First-principles data

r2SCAN shifted to the HSE06 gap gives La6O8Se in R-3 an onset of direct absorption at 1 per μm of 4.76 eV, a calculated onset above band gap of 0.27 eV, an onset of direct absorption at 10 per μm of 5.19 eV, a direct absorption at 589 nm of 0.00 per μm and an efficiency of an ideal solar cell 0.5 μm thick by direct absorption of 0.0 %. r2SCAN+rVV10 shifted to the HSE06 gap gives C26H38N6Ni in C2/m an onset of direct absorption at 1 per μm of 5.20 eV, a calculated onset above band gap of 0.04 eV, an onset of direct absorption at 10 per μm of 5.25 eV, a direct absorption at 589 nm of 0.00 per μm and an efficiency of an ideal solar cell 0.5 μm thick by direct absorption of 0.0 %. r2SCAN+U shifted to the HSE06 gap gives CuCo2F9 in C2 an onset of direct absorption at 1 per μm of 3.29 eV, a calculated onset above band gap of 0.28 eV, an onset of direct absorption at 10 per μm of 3.50 eV, a direct absorption at 589 nm of 0.00 per μm and an efficiency of an ideal solar cell 0.5 μm thick by direct absorption of 2.5 %. r2SCAN shifted to the HSE06 gap predicts that YScNpO6 in P-31c has an onset of direct absorption at 1 per μm of 3.92 eV, a calculated onset above band gap of 0.06 eV, an onset of direct absorption at 10 per μm of 4.85 eV, a direct absorption at 589 nm of 0.00 per μm and an efficiency of an ideal solar cell 0.5 μm thick by direct absorption of 0.1 %. r2SCAN+rVV10 shifted to the HSE06 gap predicts that C21H14F2O2 in P-1 has an onset of direct absorption at 1 per μm of 3.15 eV, a calculated onset above band gap of 0.06 eV, an onset of direct absorption at 10 per μm of 3.18 eV, a direct absorption at 589 nm of 0.00 per μm and an efficiency of an ideal solar cell 0.5 μm thick by direct absorption of 3.0 %. r2SCAN shifted to the HSE06 gap + SOC gives K6U2Mo4O21 in P-1 an onset of direct absorption at 1 per μm of 3.80 eV, a calculated onset above band gap of 0.01 eV, an onset of direct absorption at 10 per μm of 5.04 eV, a direct absorption at 589 nm of 0.00 per μm and an efficiency of an ideal solar cell 0.5 μm thick by direct absorption of 0.2 %. r2SCAN shifted to the HSE06 gap predicts that Rb3BiV2O8 in P-3m1 has an onset of direct absorption at 1 per μm of 4.65 eV, a calculated onset above band gap of 0.05 eV, an onset of direct absorption at 10 per μm of 4.65 eV, a direct absorption at 589 nm of 0.00 per μm and an efficiency of an ideal solar cell 0.5 μm thick by direct absorption of 0.0 %. r2SCAN+rVV10 shifted to the HSE06 gap gives C18H32CdN6O6S2 in P-1 an onset of direct absorption at 1 per μm of 3.88 eV, a calculated onset above band gap of 0.04 eV, an onset of direct absorption at 10 per μm of 4.30 eV, a direct absorption at 589 nm of 0.00 per μm and an efficiency of an ideal solar cell 0.5 μm thick by direct absorption of 0.1 %. r2SCAN shifted to the HSE06 gap predicts that LiBaEuO3 in Cmcm has an onset of direct absorption at 1 per μm of 3.67 eV, a calculated onset above band gap of 0.33 eV, an onset of direct absorption at 10 per μm of 3.82 eV, a direct absorption at 589 nm of 0.00 per μm and an efficiency of an ideal solar cell 0.5 μm thick by direct absorption of 0.6 %. r2SCAN shifted to the HSE06 gap predicts that 27H-SiC in P3m1 has an onset of direct absorption at 1 per μm of 4.65 eV, a calculated onset above band gap of 1.79 eV, an onset of direct absorption at 10 per μm of 5.35 eV, a direct absorption at 589 nm of 0.00 per μm and an efficiency of an ideal solar cell 0.5 μm thick by direct absorption of 0.0 %. r2SCAN shifted to the HSE06 gap predicts that NaLiMgCl4 in Imma has an onset of direct absorption at 1 per μm of 6.64 eV, a calculated onset above band gap of 0.10 eV, an onset of direct absorption at 10 per μm of 7.75 eV, a direct absorption at 589 nm of 0.00 per μm and an efficiency of an ideal solar cell 0.5 μm thick by direct absorption of 0.0 %. r2SCAN shifted to the HSE06 gap predicts that Gd4GeO8 in Pnma has an onset of direct absorption at 1 per μm of 5.54 eV, a calculated onset above band gap of 0.60 eV, an onset of direct absorption at 10 per μm of 6.00 eV, a direct absorption at 589 nm of 0.00 per μm and an efficiency of an ideal solar cell 0.5 μm thick by direct absorption of 0.0 %. r2SCAN shifted to the HSE06 gap predicts that Ca2(Se2O5)(SeO3) in P-1 has an onset of direct absorption at 1 per μm of 5.04 eV, a calculated onset above band gap of 0.11 eV, an onset of direct absorption at 10 per μm of 5.10 eV, a direct absorption at 589 nm of 0.00 per μm and an efficiency of an ideal solar cell 0.5 μm thick by direct absorption of 0.0 %. r2SCAN shifted to the HSE06 gap gives Yb(CH3ON)2(HCO2)3 in C2 an onset of direct absorption at 1 per μm of 4.48 eV, a calculated onset above band gap of 0.03 eV, an onset of direct absorption at 10 per μm of 8.91 eV, a direct absorption at 589 nm of 0.00 per μm and an efficiency of an ideal solar cell 0.5 μm thick by direct absorption of 0.0 %. r2SCAN shifted to the HSE06 gap predicts that BaLa2CdO5 in I4/mcm has an onset of direct absorption at 1 per μm of 4.43 eV, a calculated onset above band gap of 0.14 eV, an onset of direct absorption at 10 per μm of 5.24 eV, a direct absorption at 589 nm of 0.00 per μm and an efficiency of an ideal solar cell 0.5 μm thick by direct absorption of 0.0 %. r2SCAN shifted to the HSE06 gap gives LiBaInF6 in P-31c an onset of direct absorption at 1 per μm of 8.05 eV, a calculated onset above band gap of 0.31 eV, an onset of direct absorption at 10 per μm of 8.43 eV, a direct absorption at 589 nm of 0.00 per μm and an efficiency of an ideal solar cell 0.5 μm thick by direct absorption of 0.0 %. r2SCAN shifted to the HSE06 gap + SOC gives Pb2ZrF8 in Pnma an onset of direct absorption at 1 per μm of 6.34 eV, a calculated onset above band gap of 0.00 eV, an onset of direct absorption at 10 per μm of 6.34 eV, a direct absorption at 589 nm of 0.00 per μm and an efficiency of an ideal solar cell 0.5 μm thick by direct absorption of 0.0 %. r2SCAN shifted to the HSE06 gap gives K3In(IO3)6 in P-1 an onset of direct absorption at 1 per μm of 4.77 eV, a calculated onset above band gap of 0.09 eV, an onset of direct absorption at 10 per μm of 5.03 eV, a direct absorption at 589 nm of 0.00 per μm and an efficiency of an ideal solar cell 0.5 μm thick by direct absorption of 0.0 %. r2SCAN+rVV10 shifted to the HSE06 gap predicts that (NH4)2TiF6 in P-3m1 has an onset of direct absorption at 1 per μm of 7.18 eV, a calculated onset above band gap of 0.03 eV, an onset of direct absorption at 10 per μm of 7.25 eV, a direct absorption at 589 nm of 0.00 per μm and an efficiency of an ideal solar cell 0.5 μm thick by direct absorption of 0.0 %. r2SCAN+rVV10 shifted to the HSE06 gap gives Ba3PrInS6 in R-3c (remark: 4f levels left out) an onset of direct absorption at 1 per μm of 3.47 eV, a calculated onset above band gap of 0.14 eV, an onset of direct absorption at 10 per μm of 3.68 eV, a direct absorption at 589 nm of 0.00 per μm and an efficiency of an ideal solar cell 0.5 μm thick by direct absorption of 1.4 %. r2SCAN+rVV10 shifted to the HSE06 gap predicts that C4H16Cl2N2O10 in P2_1/c has an onset of direct absorption at 1 per μm of 8.49 eV, a calculated onset above band gap of 0.62 eV, an onset of direct absorption at 10 per μm of 9.26 eV, a direct absorption at 589 nm of 0.00 per μm and an efficiency of an ideal solar cell 0.5 μm thick by direct absorption of 0.0 %. r2SCAN+U shifted to the HSE06 gap predicts that La4FeO8 in Cmmm has an onset of direct absorption at 1 per μm of 3.39 eV, a calculated onset above band gap of 0.04 eV, an onset of direct absorption at 10 per μm of 3.69 eV, a direct absorption at 589 nm of 0.00 per μm and an efficiency of an ideal solar cell 0.5 μm thick by direct absorption of 1.7 %. r2SCAN+rVV10 shifted to the HSE06 gap gives C14H15NO2S in P-1 an onset of direct absorption at 1 per μm of 4.16 eV, a calculated onset above band gap of 0.02 eV, an onset of direct absorption at 10 per μm of 4.22 eV, a direct absorption at 589 nm of 0.00 per μm and an efficiency of an ideal solar cell 0.5 μm thick by direct absorption of 0.0 %. r2SCAN+rVV10 shifted to the HSE06 gap predicts that K2TlSbCl6 in R3 has an onset of direct absorption at 1 per μm of 3.40 eV, a calculated onset above band gap of 0.00 eV, an onset of direct absorption at 10 per μm of 3.73 eV, a direct absorption at 589 nm of 0.00 per μm and an efficiency of an ideal solar cell 0.5 μm thick by direct absorption of 1.7 %. r2SCAN+rVV10 shifted to the HSE06 gap predicts that C10H8CoN8O2 in P-1 has an onset of direct absorption at 1 per μm of 3.15 eV, a calculated onset above band gap of 0.21 eV, an onset of direct absorption at 10 per μm of 3.60 eV, a direct absorption at 589 nm of 0.00 per μm and an efficiency of an ideal solar cell 0.5 μm thick by direct absorption of 3.2 %. r2SCAN+rVV10 shifted to the HSE06 gap gives Mg3MnTe4 in P-4m2 an onset of direct absorption at 1 per μm of 3.41 eV, a calculated onset above band gap of 0.07 eV, an onset of direct absorption at 10 per μm of 3.70 eV, a direct absorption at 589 nm of 0.00 per μm and an efficiency of an ideal solar cell 0.5 μm thick by direct absorption of 1.6 %. r2SCAN+rVV10 shifted to the HSE06 gap predicts that RbKLi2Se2 in P4mm has an onset of direct absorption at 1 per μm of 3.53 eV, a calculated onset above band gap of 0.09 eV, an onset of direct absorption at 10 per μm of 4.29 eV, a direct absorption at 589 nm of 0.00 per μm and an efficiency of an ideal solar cell 0.5 μm thick by direct absorption of 1.1 %. r2SCAN shifted to the HSE06 gap predicts that Nd2Zr2O5S2 in I4/mmm (remark: 4f levels left out) has an onset of direct absorption at 1 per μm of 3.74 eV, a calculated onset above band gap of 0.42 eV, an onset of direct absorption at 10 per μm of 4.98 eV, a direct absorption at 589 nm of 0.00 per μm and an efficiency of an ideal solar cell 0.5 μm thick by direct absorption of 1.3 %. r2SCAN+rVV10 shifted to the HSE06 gap predicts that Tl2ZrBr2Cl4 in C2/m has an onset of direct absorption at 1 per μm of 4.14 eV, a calculated onset above band gap of 0.21 eV, an onset of direct absorption at 10 per μm of 4.40 eV, a direct absorption at 589 nm of 0.00 per μm and an efficiency of an ideal solar cell 0.5 μm thick by direct absorption of 0.0 %. r2SCAN+U shifted to the HSE06 gap gives LiCeP4O12 in C2/c an onset of direct absorption at 1 per μm of 7.04 eV, a calculated onset above band gap of 2.20 eV, an onset of direct absorption at 10 per μm of 8.91 eV, a direct absorption at 589 nm of 0.00 per μm and an efficiency of an ideal solar cell 0.5 μm thick by direct absorption of 0.0 %. r2SCAN+rVV10 shifted to the HSE06 gap predicts that C6H6CdN8O4 in C2/c has an onset of direct absorption at 1 per μm of 5.79 eV, a calculated onset above band gap of 0.02 eV, an onset of direct absorption at 10 per μm of 5.83 eV, a direct absorption at 589 nm of 0.00 per μm and an efficiency of an ideal solar cell 0.5 μm thick by direct absorption of 0.0 %. r2SCAN+U shifted to the HSE06 gap predicts that Ca2MnVO7 in Cm has an onset of direct absorption at 1 per μm of 3.39 eV, a calculated onset above band gap of 0.05 eV, an onset of direct absorption at 10 per μm of 3.88 eV, a direct absorption at 589 nm of 0.00 per μm and an efficiency of an ideal solar cell 0.5 μm thick by direct absorption of 1.6 %.